- Bi4TeSe5 (P2/m): r2SCAN+rVV10 conventional cell volume 300.0 Å³, number of formula units Z 1
- ScPdGa (P-6m2): PET-OMat-S (machine-learned potential) conventional cell volume 53.09 Å³, number of atoms in the cell 3, volume per atom 17.70 Å³
- LiReO4 (I41/acd): DFT (r2SCAN) unit cell volume 1351 Å³, number of formula units Z 16, volume per atom 14.07 Å³
- Ac5Sb4Te (Immm): r2SCAN+rVV10 conventional cell volume (Z = 2) 769.4 Å³
- antigorite m = 17 (Mg48Si34O85(OH)62): r2SCAN+rVV10 volume of the unit cell (Z = 1) 2869 Å³
- CaLa2Zn3 (P4/mmm): hybrid DFT (HSE06) cell volume 160.2 Å³, number of formula units Z 1
- Sc2MgIn5 (Amm2): DFT (r2SCAN) cell volume 359.5 Å³, number of atoms in the cell 16
- HfCu3S4 (I-42m): DFT-PBEsol unit cell volume (16 atoms) 299.4 Å³, volume per atom 18.71 Å³
- La3Zn2Sn2 (Immm): MACE-MPA-0 (machine-learned potential) unit cell volume (14 atoms) 403.8 Å³
- LaPdSb2 (P4/nmm): DFT (r2SCAN) cell volume (Z = 2) 208.3 Å³
- ScNbMnFe (P4/nmm): DFT-PBEsol unit cell volume (Z = 2) 114.1 Å³
- HfWN2 (P-6): DFT-PBE unit cell volume (Z = 3) 140.0 Å³
- zincblende GaN: LAK conventional cell volume 94.08 Å³, number of atoms in the cell 8
- InHfTi2N4 (P2/m): DFT-PBEsol unit-cell volume (Z = 1) 85.53 Å³
- InGa4P5 (R3m): PET-OMat-S (machine-learned potential) unit cell volume (hexagonal axes) 658.5 Å³, number of formula units Z 3
- LaRhGe (Pnma): DFT (r2SCAN) cell volume V 245.2 Å³, number of formula units Z 4, volume per atom 20.43 Å³
- Ti4MoN5 (P-6m2): revPBE cell volume (10 atoms) 100.3 Å³
- Hf3Zr2N5 (R-3m): DFT-PBEsol volume of the unit cell (hexagonal axes) 345.7 Å³, number of atoms in the cell 30
- HfZr3O8 (P1): SevenNet-l3i5 (machine-learned potential) cell volume 145.2 Å³, number of formula units Z 1
- YZnPO (C2/m): DFT-PBEsol unit cell volume 256.4 Å³, number of atoms in the cell 16
- CuFeP (P-62m): PET-OMat-S (machine-learned potential) conventional cell volume 107.2 Å³, number of formula units Z 3
- Pb2TiSnO6 (I4/m): DFT (LDA) conventional cell volume 248.5 Å³, number of atoms in the cell 20
- LaGaTe2 (Pmn21): DFT (r2SCAN) unit cell volume (Z = 2) 238.9 Å³, volume per atom 29.86 Å³
- Hf5Pd (P2/m): DFT (r2SCAN) volume of the unit cell (Z = 1) 123.8 Å³, volume per atom 20.63 Å³